1. PdSiTe4 (Cmc21): r²SCAN+rVV10 DOS at the Fermi level (SOC included) 0.33 per eV per atom
2. ordered Ta7W0.5Mo0.5 (#123), Vac_Ta^0 (site 4 of 5), supercell size: 32 atoms: LDA mean density of states in a window of roughly ±0.4 eV centred on EF 1.148 states/eV per atom
3. Zn3Co (#139): r²SCAN mean atomic volume 12.6 Å³/atom
4. Ga5Pd3Sr (#63): r²SCAN computed band-gap energy 0.00 eV
5. C24H20AlCl4P (#82): r²SCAN+rVV10 mean atomic volume 11.3 Å³/atom
6. PKU-5 (Al4B6O15), interstitial Al: HSE06 (-2/-3) defect level above the top of the valence band 7.09 eV, (-2/-3) defect level below the bottom of the conduction band 0.67 eV
7. SrTeSe3 (#62): r²SCAN and r²SCAN+rVV10 (remark: has imaginary modes) electronic dielectric constant 20.6, refraction index 4.54, birefringence Δn 1.739, normal-incidence reflectance below the band gap 0.408, electronic contribution to the polarizability 27.9 Å³ per formula unit, highest polar LO phonon frequency 215 cm⁻¹
8. FeRh4Si2 (R-3m), (0001) surface, 19.9 Å film: HSE06 WF 4.40 eV
9. Al2Ti5C3 MAX phase, Ti 2p, reference: titanium, in space group 194: r²SCAN BE relative to EF 453.89 eV, binding energy shift ΔEB 0.09 eV, initial-state BE shift -0.23 eV, core-hole screening contribution to the binding energy shift 0.32 eV
10. GaCoV6 (#200): r²SCAN 3d orbital population per V atom (occupied states) 4.0, centroid of the occupied V 3d PDOS (EF = 0) -1.79 eV, 3d orbital population per Co atom (occupied states) 7.8, centroid of the occupied Co 3d PDOS (EF = 0) -2.33 eV, 4s orbital population per Ga atom (occupied states) 1.2, centroid of the occupied Ga 4s PDOS (EF = 0) -7.67 eV
11. CrRu5 (Cm): r²SCAN plasma energy ħω_p 4.27 eV, root-mean-square Fermi velocity 3.45 ×10⁵ m/s, bulk resistivity × electron mean free path 10.3 ×10⁻¹⁶ Ω m², minimum unscreened plasma frequency 3.91 eV, highest plasma frequency ωp in any direction 4.58 eV, ρλ along the most favorable axis 9.16 ×10⁻¹⁶ Ω m²
12. ZnHg2O3 (#36): r²SCAN plasma energy ħω_p 0.33 eV, root-mean-square Fermi velocity 1.88 ×10⁵ m/s, bulk resistivity × electron mean free path 978 ×10⁻¹⁶ Ω m², minimum unscreened plasma frequency 0.22 eV, highest plasma frequency ωp in any direction 0.41 eV, ρλ along the most favorable axis 595 ×10⁻¹⁶ Ω m²
13. ordered TiP0.5Sb0.5 (#194): r²SCAN a-axis length 3.641 angstrom, cell length c 12.55 angstrom, density ρ 5.725 g/cm3, mean distance to the closest neighbouring atom 2.544 angstrom
14. Th(111)/NiSi(111) stack, lattice match 2: r²SCAN+rVV10 work per unit area to separate the interface into two free surfaces 3.68 J/m2, shortest nearest-neighbour distance across the interface 2.63 angstrom, contact potential difference Φ(Th) − Φ(NiSi) -0.810 eV
15. GaNiCa2 (#160): r²SCAN energy below which phonons contribute half of the electrical resistivity at 77 K 8.3 meV
16. PuScCaO6 (#163): r²SCAN ab-plane effective electron mass 17 m₀, electron m* (∥ c) 30 m₀